DFT results

- Mg3Zr4N7 (I4/mmm): DFT-PBEsol magnetic moment per formula unit 0.00 μB
- L12 FePt3 (Pm-3m, No. 221): DFT-PBE (remark: not the ground state) magnetic moment per formula unit 4.17 μB
- tetragonal Li4Ni3O3F4 (I4/mmm, No. 139): PBE+U magnetic moment per formula unit 0.00 μB
- monoclinic (NO)F·4HF (Cc, No. 9): r2SCAN+rVV10 magnetic moment per formula unit 0.00 μB
- cubic LAO (Pm-3m, No. 221): DFT-r2SCAN magnetic moment per formula unit 0.00 μB
- 2H-barium cobaltite: AM05 magnetic moment per formula unit 1.0 μB
- cubic LiScPb (F-43m, No. 216): DFT-HSE06 magnetic moment per formula unit 0.00 μB
- tetragonal Be11C4N2 (P-4m2, No. 115): r2SCAN+rVV10 magnetic moment per formula unit 0.00 μB
- orthorhombic molybdenum borocarbide (Cmcm, No. 63): DFT-PBE magnetic moment per formula unit 0.00 μB
- monoclinic V2CdBr6 (C2/m, No. 12): HSE06+D3(BJ) (remark: another spin order may be lower) magnetic moment per formula unit 6.00 μB
- hexagonal IrCo (P6_3/mmc, No. 194): DFT-PBE (remark: not the ground state) magnetic moment per formula unit 1.71 μB
- orthorhombic Cs3K(SO4)Te (Pmc2_1, No. 26): DFT-HSE06 magnetic moment per formula unit 0.00 μB
- monoclinic CsMn3WSi8O24 (P2, No. 3): DFT-r2SCAN (remark: the magnetic order is undecided) magnetic moment per formula unit 4.00 μB
- hexagonal TaNbMoB6 (P-6m2, No. 187): DFT-r2SCAN magnetic moment per formula unit 0.00 μB
- monoclinic Ga4SnO8 (C2/m, No. 12): DFT-r2SCAN magnetic moment per formula unit 0.00 μB
- trigonal Mn2Ga2Ge (P-3m1, No. 164): DFT-PBEsol (remark: another spin order may be lower) magnetic moment per formula unit 3.74 μB